First-principles data

Compound & Space group & Theory & Result \\
\hline
trigonal Al$_{3}$In$_{2}$N$_{6}$Sc & P31m & PBEsol & unit cell volume 152.2 Å³; number of formula units Z 1; volume per atom 12.68 Å³ \\
triclinic Al$_{5}$InO$_{12}$W & P1 & PBE & cell volume V 189.1 Å³; number of atoms in the cell 19 \\
tetragonal CuMn$_{2}$Ni$_{3}$ & P4/mmm & r2SCAN & unit-cell volume (Z = 1) 69.18 Å³ \\
orthorhombic hexachloroethane & - & r2SCAN+rVV10 & cell volume V 694.1 Å³; number of atoms in the cell 32 \\
tetragonal copper metavanadate & P4/mmm & r2SCAN & unit cell volume (Z = 2) 482.9 Å³ \\
La2Ni2Si & Immm & r2SCAN & cell volume V 200.0 Å³; number of formula units Z 2 \\
In2Te & P63/mmc & r2SCAN-L & unit cell volume 196.1 Å³; number of atoms in the cell 6 \\
CaTi2N3 & Immm & r2SCAN & unit-cell volume 142.9 Å³; number of atoms in the cell 12 \\
orthorhombic Cd$_{3}$SSe$_{2}$ & Immm & PBEsol & unit cell volume (12 atoms) 255.8 Å³; volume per atom 21.32 Å³ \\
orthorhombic NiPdRhSc & Pmmm & r2SCAN & volume of the unit cell (Z = 1) 57.64 Å³ \\
triclinic Bi$_{15}$O$_{48}$SrTi$_{12}$ & P1 & r2SCAN & volume of the unit cell 978.1 Å³; number of formula units Z 1 \\
orthorhombic Cd$_{2}$HgPbSe$_{4}$ & Fmm2 & HSE06 & cell volume (32 atoms) 1015 Å³ \\